Calculated properties

δ-TiN
functional: PBEsol
unit-cell volume: 74.63 Å³
number of atoms in the cell: 8

Os2VAl in Pm-3m
functional: r2SCAN
cell volume V (Z = 4): 216.2 Å³

intermetallic RhPb6 in P4/mmm, No. 123
functional: r2SCAN
cell volume: 196.5 Å³
number of formula units Z: 1

gallium tantalum carbide GaTaC2 in R3m, No. 160
functional: MACE-MPA-0 (machine-learned potential)
conventional cell volume (hexagonal axes, 12 atoms): 161.2 Å³
volume per atom: 13.44 Å³

Ba6SnO2 in C2/m
functional: r2SCAN+rVV10
unit cell volume (18 atoms): 737.1 Å³

Eu3SiO in Pnma, No. 62
functional: PBE
unit cell volume: 472.6 Å³
number of atoms in the cell: 20

Al3Ga5As7Sb in Pm
functional: PBEsol
conventional cell volume: 379.8 Å³
number of formula units Z: 1

barium cobalt nickel nitride Ba2CoNiN2 in Pmmm, No. 47
functional: PET-OMat-S (machine-learned potential)
unit-cell volume: 113.9 Å³
number of formula units Z: 1
volume per atom: 18.98 Å³

tungsten molybdenum oxide WMoO6 in P4/mmm, No. 123
functional: PET-OMat-S (machine-learned potential)
unit cell volume: 113.0 Å³
number of formula units Z: 1

calcium silver oxide Ca4AgO5 in I4/m, No. 87
functional: r2SCAN
unit cell volume (20 atoms): 270.0 Å³

intermetallic Ti5WIn2 in I4/mmm, No. 139
functional: PET-OMat-S (machine-learned potential)
cell volume V (16 atoms): 287.7 Å³
volume per atom: 17.98 Å³

δ′-Al3Li in Pm-3m, No. 221
functional: r2SCAN+rVV10
volume of the unit cell: 63.76 Å³
number of formula units Z: 1